DFT results

r²SCAN+rVV10 with HSE06 band edges run on orthorhombic GeAsSe (001) deposited on tetragonal Zr3GeO8 (001) finished: valence offset (film less substrate) = 1.97 eV, conduction offset (film less substrate) = -1.47 eV
r²SCAN+rVV10 run on GaAg2AsSe4 (I-4) finished: formation energy = -0.20 eV/atom